Calculated properties

SnLiAs (R-3m, #166) / SevenNet-0 (machine-learned potential) / bulk modulus 33 GPa
Al6NiY2Si4 (R-3m, #166) / DFT-r2SCAN / bulk modulus 91 GPa
HfV4Mo (F-43m) / DFT-r2SCAN / bulk modulus 187 GPa
FeGeF6 (R-3, #148) / PET-OMat-S (machine-learned potential) / bulk modulus 23 GPa
Hg3MgSe2Te2 (P3m1, #156) / PET-OMat-S (machine-learned potential) / bulk modulus 37 GPa
GeV3O9 (Cc, #9) / r2SCAN+U / bulk modulus 51 GPa
KTbGeS4 (P21) / r2SCAN+rVV10 / bulk modulus 30 GPa
MgY2La (Immm, #71) / DFT-r2SCAN / bulk modulus 36 GPa
Mo3Y2Si4 (P21/c, #14) / DFT-r2SCAN / bulk modulus 164 GPa
V3Nb3B4 (Amm2, #38) / DFT-r2SCAN / bulk modulus 256 GPa
Zr2N (P42/mnm) / r2SCAN+rVV10 / bulk modulus 187 GPa
ordered Zr3In0.75Al0.25 (P4/mmm, #123) / DFT-r2SCAN / bulk modulus 100 GPa